First-principles data

PET-OMat-S (machine-learned potential) gives Hf2Nb2In (space group I4/mmm, no. 139) a min. optical phonon freq. at Γ (imag. as negative) of 81.44 cm^-1. PET-OMat-S (machine-learned potential) predicts that ScNi5 (space group F-43m, no. 216) has a min. optical phonon freq. at Γ (imag. as negative) of 84.99 cm^-1. PET-OMat-S (machine-learned potential) predicts that Sn3SiGe4 (space group Cm, no. 8) (+3% strain along the [001] axis, no transverse cell relaxation) has a min. optical phonon freq. at Γ (imag. as negative) of 39.18 cm^-1. DFT (PBEsol) gives Ag3Al (space group Imm2, no. 44) a min. optical phonon freq. at Γ (imag. as negative) of 60.70 cm^-1. DFT (PBEsol) predicts that HfPt2Au (space group I4/mmm, no. 139) (+1% (001) biaxial strain, out-of-plane dimension fixed) has a min. optical phonon freq. at Γ (imag. as negative) of 107.9 cm^-1. DFT (PBEsol) gives GaSc3InN5 (space group Imm2, no. 44) a min. optical phonon freq. at Γ (imag. as negative) of 25.21 cm^-1. DFT (PBEsol) gives Mg2CoZn2Hg (space group C2/m, no. 12) (keeping the Mg2CoZn2Cu lattice) a min. optical phonon freq. at Γ (imag. as negative) of 30.54 cm^-1. MACE-MPA-0 (machine-learned potential) predicts that MgBi2O6 (space group P-31m, no. 162) has a min. optical phonon freq. at Γ (imag. as negative) of 40.42 cm^-1. r2SCAN meta-GGA gives Li2Nb2Se3Te (space group P3m1) a min. optical phonon freq. at Γ (imag. as negative) of 40.77 cm^-1. MACE-MPA-0 (machine-learned potential) predicts that W2IrNi (space group Pmm2, no. 25) has a min. optical phonon freq. at Γ (imag. as negative) of 69.39 cm^-1. r2SCAN meta-GGA predicts that Ta2Nb2AsN3 (space group Pmm2) (+0.8% biaxial strain in the (001) plane) has a min. optical phonon freq. at Γ (imag. as negative) of 84.27 cm^-1. r2SCAN meta-GGA gives In2Ga4AlP7 (space group Imm2, no. 44) (+1% strain applied along the [100] axis) a min. optical phonon freq. at Γ (imag. as negative) of 53.70 cm^-1, a mean electronic dielectric constant ε∞ of 9.207 and a n_avg (long-wavelength limit, mean over directions) of 3.034. DFT (PBEsol) gives RbMg4SbBi2 (space group P4/mmm, no. 123) a min. optical phonon freq. at Γ (imag. as negative) of 42.45 cm^-1. MACE-MPA-0 (machine-learned potential) gives Ru4PtAl5 (space group P4/mmm, no. 123) a min. optical phonon freq. at Γ (imag. as negative) of 66.51 cm^-1. HSE06 hybrid DFT gives RuO2 (space group P4_2/mnm, no. 136) (under biaxial strain of -1.5% in the (110) plane) a min. optical phonon freq. at Γ (imag. as negative) of 187.0 cm^-1. r2SCAN meta-GGA gives V2Pd8NiRu (space group C2/m, no. 12) a min. optical phonon freq. at Γ (imag. as negative) of -94.08 cm^-1. DFT (PBEsol) predicts that InAl7N5AsP2 (space group Pm, no. 6) (+2% strain applied along the [010] axis) has a min. optical phonon freq. at Γ (imag. as negative) of 69.30 cm^-1. HSE06+D3 predicts that S (space group Cmcm) has a min. optical phonon freq. at Γ (imag. as negative) of -78.38 cm^-1. PET-OMat-S (machine-learned potential) gives Y2GaC (space group R-3m, no. 166) a min. optical phonon freq. at Γ (imag. as negative) of 86.07 cm^-1. r²SCAN+D3(BJ) predicts that Nb2SnS3Se3 (space group P3m1, no. 156) has a min. optical phonon freq. at Γ (imag. as negative) of 24.17 cm^-1. r2SCAN meta-GGA gives RbCsSc2Se4 (space group P-6m2) (on the lattice of RbCsSc2S4) a min. optical phonon freq. at Γ (imag. as negative) of 53.80 cm^-1, a mean electronic dielectric constant ε∞ of 6.256, a n_avg (long-wavelength limit, mean over directions) of 2.501 and a birefringence n∥ − n⊥ relative to the optic axis of -0.304. HSE06 hybrid DFT gives Ga2Al2P3Bi (space group P3m1) a min. optical phonon freq. at Γ (imag. as negative) of 39.00 cm^-1. MACE-MPA-0 (machine-learned potential) gives TiNbInC (space group P-3m1, no. 164) a min. optical phonon freq. at Γ (imag. as negative) of 65.76 cm^-1. DFT (PBEsol) predicts that SrAu4P2 (space group R-3m, no. 166) has a min. optical phonon freq. at Γ (imag. as negative) of -71.07 cm^-1.